Computed values

Within r²SCAN+rVV10, In2TiO5 (Pnma) is found to have a conventional cell volume of 377.6 Å³ and a number of atoms in the cell of 32.